{"compound": "Zr₅Al₃", "space_group": "I4/mcm, #140", "method": "GGA-PBE", "magnetic moment [μB/formula unit]": 1.46}
{"compound": "iron antimonate (FeSbO₄)", "space_group": "Cmmm, #65", "method": "HSE", "remark": "other calculations of this phase find no net moment", "total spin moment [μB per formula unit]": 5.00}
{"compound": "CsYZn₂Se₄", "space_group": "C2/m, #12", "method": "r²SCAN+rVV10", "total magnetic moment [μB/formula unit]": 0.00}
{"compound": "GdAl₇Nb₈O₃₂", "space_group": "Pm, #6", "method": "r²SCAN", "remark": "the magnetic order is undecided", "net moment [μB per formula unit]": 7.00}
{"compound": "Cr2Rh9Ir", "space_group": "P4/mmm", "method": "r²SCAN", "total magnetic moment [μB per formula unit]": 0.00}
{"compound": "LuCuSe2", "space_group": "P-421m", "method": "r²SCAN+D4", "total spin moment [μB per formula unit]": 0.00}
{"compound": "CsTiF₃", "space_group": "Pm3̄m, #221", "method": "GGA-PBE", "remark": "another spin order may be lower", "magnetic moment [μB/formula unit]": 2.0}
{"compound": "La₄O₅", "space_group": "R3̄m, #166", "method": "r²SCAN", "total spin moment [μB per formula unit]": 0.00}
{"compound": "RbLuCl₄", "space_group": "P2/c, #13", "method": "r²SCAN+rVV10", "magnetic moment [μB per formula unit]": 0.00}
{"compound": "L10 NiFe", "method": "RPBE", "total magnetic moment [μB per formula unit]": 3.27}
{"compound": "Rb₂MnBr₄", "space_group": "I4/mmm, #139", "method": "GGA-PBEsol", "remark": "not the ground state", "total spin moment [μB/formula unit]": 5.00}
{"compound": "Rh₂InSi", "space_group": "Pmmn, #59", "method": "r²SCAN", "net moment [μB/formula unit]": 0.00}
{"compound": "ZrTiZn₄", "space_group": "F4̄3m, #216", "method": "GGA-PBEsol", "total magnetic moment [μB per formula unit]": 1.98}
{"compound": "mercury tungstate (HgWO₄)", "space_group": "Pnc2, #30", "method": "r²SCANh", "net moment per formula unit [μB]": 0.00}
{"compound": "Ba₂PdP₃", "space_group": "P2₁/c, #14", "method": "r²SCAN+rVV10", "net moment per formula unit [μB]": 0.00}
{"compound": "HoCoAl₂", "space_group": "Cmcm, #63", "method": "r²SCAN", "remark": "4f moments left out", "magnetic moment [μB per formula unit]": 0.00}